DFT results

Task: estimate the DFT-PBEsol result for CdHgZn$_{3}$Te$_{5}$ [Imm2].
Answer: minimum optical phonon frequency ω$_{min}$ at the Γ point (imaginary modes negative) 25.30 cm^-1

Q: What does DFT-HSE06 give for Hf$_{3}$TiO$_{8}$ [C2/m] (fixed Hf$_{3}$ZrO$_{8}$ cell)?
A: The minimum optical phonon frequency ω$_{min}$ at the Γ point (imaginary modes negative) is -122.6 cm^-1.

Q: What does PET-OMAD-S (machine-learned potential) give for Ti$_{2}$NbN$_{3}$ [I4/mmm]?
A: The minimum optical phonon frequency ω$_{min}$ at the Γ point (imaginary modes negative) is -113.6 cm^-1.

Task: estimate the DFT-r2SCAN result for InAl$_{3}$Sb$_{4}$ [R3m].
Answer: minimum optical phonon frequency ω$_{min}$ at the Γ point (imaginary modes negative) 35.15 cm^-1, average lattice thermal conductivity at 300 K 20.05 W/m-K, lattice thermal conductivity perpendicular to the c axis at 300 K 24.22 W/m-K and κ$_{l}$,avg (300 K, no isotope scattering) 20.52 W/m-K

Task: estimate the DFT-HSE06 result for V$_{4}$Cr [I4/m].
Answer: minimum optical phonon frequency ω$_{min}$ at the Γ point (imaginary modes negative) 193.7 cm^-1

Q: What does DFT-r2SCAN give for MgTe [P42/mnm] (at 0.5 GPa)?
A: The minimum optical phonon frequency ω$_{min}$ at the Γ point (imaginary modes negative) is 10.64 cm^-1, the ⟨ε$_{∞}$⟩ is 4.759, the isotropically averaged refractive index n(λ → ∞) is 2.182 and the Δn (n$_{e}$ − n$_{o}$) is 0.000.

Q: What does DFT-PBEsol give for Ca$_{5}$B$_{3}$O$_{9}$F [Cm] (uniaxially strained by -0.75% along [010])?
A: The minimum optical phonon frequency ω$_{min}$ at the Γ point (imaginary modes negative) is 35.29 cm^-1, the ⟨ε$_{∞}$⟩ is 2.991 and the isotropically averaged refractive index n(λ → ∞) is 1.729.

Task: estimate the PET-MAD-S 1.6 (machine-learned potential) result for NiSn [P6$_{3}$/mmc].
Answer: minimum optical phonon frequency ω$_{min}$ at the Γ point (imaginary modes negative) 134.8 cm^-1

Task: estimate the PET-OMat-S (machine-learned potential) result for GaGeSb$_{2}$ [R-3m].
Answer: minimum optical phonon frequency ω$_{min}$ at the Γ point (imaginary modes negative) 85.48 cm^-1

Q: What does DFT-r2SCAN give for SrAg$_{5}$ [P6/mmm] (+3% biaxial strain parallel to (11-20), zero out-of-plane strain)?
A: The minimum optical phonon frequency ω$_{min}$ at the Γ point (imaginary modes negative) is 41.89 cm^-1.

Q: What does HSE12 give for rhombohedral Bi [R-3m] (+1.6% biaxial strain in the (11-20) plane, other dimensions held)?
A: The minimum optical phonon frequency ω$_{min}$ at the Γ point (imaginary modes negative) is 96.82 cm^-1.

Q: What does DFT-r2SCAN give for MgCdSi2P4 [I-4] (+2.4% biaxial strain in the (001) plane)?
A: The minimum optical phonon frequency ω$_{min}$ at the Γ point (imaginary modes negative) is 92.96 cm^-1.

Task: estimate the PET-OMat-S (machine-learned potential) result for SrAu$_{2}$AlSn [Imm2].
Answer: minimum optical phonon frequency ω$_{min}$ at the Γ point (imaginary modes negative) 44.24 cm^-1

Task: estimate the DFT-PBEsol result for NaAsF$_{6}$ [R-3].
Answer: minimum optical phonon frequency ω$_{min}$ at the Γ point (imaginary modes negative) 70.41 cm^-1

Q: What does DFT-r2SCAN give for Mn2AlGe [I4mm] (+2% uniaxial strain along [110], other dimensions held)?
A: The minimum optical phonon frequency ω$_{min}$ at the Γ point (imaginary modes negative) is 110.3 cm^-1.

Task: estimate the GFN1-xTB (tight binding) result for In$_{5}$P$_{2}$As$_{3}$ [C2].
Answer: minimum optical phonon frequency ω$_{min}$ at the Γ point (imaginary modes negative) 44.58 cm^-1

Task: estimate the DFT-r2SCAN result for orthorhombic VIr (under uniaxial strain of +2.4% in the [010] direction, other dimensions fixed).
Answer: minimum optical phonon frequency ω$_{min}$ at the Γ point (imaginary modes negative) 115.1 cm^-1

Task: estimate the DFT-r2SCAN result for MnNi5 [Cmmm].
Answer: minimum optical phonon frequency ω$_{min}$ at the Γ point (imaginary modes negative) 189.0 cm^-1

Q: What does PET-MAD-S 1.6 (machine-learned potential) give for ScGaN2 [P3m1]?
A: The minimum optical phonon frequency ω$_{min}$ at the Γ point (imaginary modes negative) is 150.2 cm^-1.

Q: What does DFT-PBEsol give for Sr$_{2}$AuO$_{2}$Cl [R-3m]?
A: The minimum optical phonon frequency ω$_{min}$ at the Γ point (imaginary modes negative) is 53.86 cm^-1, the ⟨ε$_{∞}$⟩ is 3.849, the isotropically averaged refractive index n(λ → ∞) is 1.962 and the Δn (n$_{e}$ − n$_{o}$) is -0.039.

Q: What does PET-MAD-S 1.6 (machine-learned potential) give for Cu$_{2}$ZnSnSe$_{3}$Te [Cm] ((001) biaxial strain, ε = +1.2%)?
A: The minimum optical phonon frequency ω$_{min}$ at the Γ point (imaginary modes negative) is 60.00 cm^-1.

Q: What does DFT-PBEsol give for KNaCdO$_{2}$ [C2/m] (fixed RbNaCdO$_{2}$ cell)?
A: The minimum optical phonon frequency ω$_{min}$ at the Γ point (imaginary modes negative) is 46.47 cm^-1.

Q: What does DFT-HSE06 give for IrInO$_{4}$ [I4$_{1}$md]?
A: The minimum optical phonon frequency ω$_{min}$ at the Γ point (imaginary modes negative) is 106.7 cm^-1.

Q: What does PET-MAD-S 1.6 (machine-learned potential) give for CaHfSe3 [P-1]?
A: The minimum optical phonon frequency ω$_{min}$ at the Γ point (imaginary modes negative) is 38.50 cm^-1.